- orthorhombic In9La11Ni4 (Cmmm, no. 65): DFT (r2SCAN) density of electronic states at ε_F 0.61 per eV per atom
- monoclinic Ba2In3Ir2Sn (Cm, no. 8): DFT (r2SCAN) density of electronic states at ε_F 0.45 per eV per atom
- tetragonal MgRh2Zr (P4/mmm, no. 123): DFT (r2SCAN) density of electronic states at ε_F 0.30 per eV per atom
- Ca3Bi2O (Cmcm): r²SCAN+rVV10 density of electronic states at ε_F 0.13 per eV per atom
- tetragonal Ru3ScTa2 (P4/mmm, no. 123): DFT (r2SCAN) density of electronic states at ε_F 0.43 per eV per atom
- D022 Ni3V (I4/mmm, no. 139): DFT (r2SCAN) density of electronic states at ε_F 0.55 per eV per atom
- cubic MnMoRhSi (F-43m, no. 216): DFT (r2SCAN) density of electronic states at ε_F 0.31 per eV per atom
- La12Co5Rh (C2/m): r²SCAN+rVV10 density of electronic states at ε_F 1.00 per eV per atom
- HfTiB3 (Cmcm): DFT (r2SCAN) density of electronic states at ε_F 0.35 per eV per atom
- orthorhombic C2LuNi (Amm2, no. 38): DFT (r2SCAN) density of electronic states at ε_F 0.22 per eV per atom
- cubic CoGaPtTi (F-43m, no. 216): DFT (r2SCAN) density of electronic states at ε_F 0.18 per eV per atom
- trigonal AlNi3Si2 (P-3m1, no. 164): DFT (r2SCAN) density of electronic states at ε_F 0.22 per eV per atom